When orthorhombic ZrMnP₂S in Pbcm, #57 is calculated with r2SCAN+rVV10 (remark: the magnetic order is undecided), the net magnetic moment μ is 0.61 Bohr magnetons per atom.
When tetragonal MgMoF₈ in P4̄2₁m, #113 is calculated with r2SCAN+rVV10, the net magnetic moment μ is 0.00 Bohr magnetons per atom.
We ran r²SCAN on monoclinic ZrMn₁₀Si₂ in P2₁, #4 and found that its net magnetic moment μ is 0.09 Bohr magnetons per atom.
We ran r²SCAN on cubic MgPt₂Sn₃ in Pn3̄m, #224 and found that its net magnetic moment μ is 0.00 Bohr magnetons per atom.
When tetragonal In₃₀SnMoO₃₂ in P4mm, #99 is calculated with r²SCAN, the net magnetic moment μ is 0.00 Bohr magnetons per atom.
We ran r2SCAN+U on tetragonal MgMnSi₄O₁₀ in P4/ncc, #130 and found that its net magnetic moment μ is 0.00 Bohr magnetons per atom.
When the (100) surface plane of tetragonal UCu₂Ge₂ in I4/mmm, #139 (4.0 Å film) is calculated with BEEF-vdW, the net magnetic moment μ is 0.54 Bohr magnetons per atom.
When rhombohedral Tl₂VTe₃O₁₂ in R3̄m, #166 is calculated with r²SCAN, the net magnetic moment μ is 0.00 Bohr magnetons per atom.
We ran r2SCAN+U on tetragonal PbVF₅ in I4/m, #87 and found that its net magnetic moment μ is 0.07 Bohr magnetons per atom.
We ran vdW-DF-cx on CoAuIn in Imma and found that its net magnetic moment μ is 0.30 Bohr magnetons per atom.
When Mn2CoPb3 in Cmmm is calculated with PBEsol (remark: doubtful), the net magnetic moment μ is 1.06 Bohr magnetons per atom.
We ran r²SCAN on tetragonal LaSc₂Ag in P4/mmm, #123 and found that its net magnetic moment μ is 0.00 Bohr magnetons per atom.
When tetragonal Hf₄CoNi in I422, #97 is calculated with r²SCAN, the net magnetic moment μ is 0.18 Bohr magnetons per atom.
When triclinic Pd₅Ag₂Si₃ in P1̄, #2 is calculated with r²SCAN, the net magnetic moment μ is 0.00 Bohr magnetons per atom.
We ran r2SCAN+rVV10 on Ag4ZnS3 in Pca21 and found that its net magnetic moment μ is 0.00 Bohr magnetons per atom.
We ran r2SCAN+rVV10 on monoclinic Fr₂KCu₂Cl₆ in C2/m, #12 and found that its net magnetic moment μ is 0.09 Bohr magnetons per atom.
When InAl2P3 in Cmc21 is calculated with r²SCAN, the net magnetic moment μ is 0.00 Bohr magnetons per atom.
We ran r2SCAN+U on orthorhombic Na₂CaVO(PO₄)₂ in Pnma, #62 and found that its net magnetic moment μ is 0.07 Bohr magnetons per atom.
We ran HSE06+D3 on rhombohedral KSnP in R3m, #160 and found that its net magnetic moment μ is 0.00 Bohr magnetons per atom.
When orthorhombic BiSbO₃ in Pnma, #62 is calculated with r2SCAN+rVV10, the net magnetic moment μ is 0.00 Bohr magnetons per atom.
When trigonal Ce₂O₂S in P3̄m1, #164 (on the lattice of Sm2O2S) is calculated with LDA, the net magnetic moment μ is 0.27 Bohr magnetons per atom.
When orthorhombic cobalt orthotitanate in Imma, #74 is calculated with r2SCAN+U, the net magnetic moment μ is 0.00 Bohr magnetons per atom.
We ran r2SCAN+rVV10 on K2Pt(CN)6 in P-31m and found that its net magnetic moment μ is 0.00 Bohr magnetons per atom.
When the (010) surface plane of orthorhombic Cu₂NiO₃ in Pmmn, #59 (9.3 Å film) is calculated with r²SCAN (remark: not the ground state; doubtful), the net magnetic moment μ is 0.52 Bohr magnetons per atom.